Ta2Nb2In (space group C2/m)
functional: DFT (r2SCAN)
stiffness coefficient c11: 277 GPa
stiffness coefficient c12: 117 GPa
stiffness coefficient c13: 103 GPa
stiffness coefficient c22: 253 GPa
stiffness coefficient c23: 131 GPa
stiffness coefficient c33: 242 GPa

Sb2XeF14 (space group P-1)
functional: r²SCAN+rVV10
energy separation ΔE to the next valence band: 0.00 eV

PuPb2 (space group I41/amd)
functional: DFT (r2SCAN)
average partial charge on plutonium by Bader partitioning: 1.11 e
average partial charge on lead by Bader partitioning: -0.56 e

LaRhSn2 (space group Cmcm)
functional: DFT (r2SCAN)
B0: 91 GPa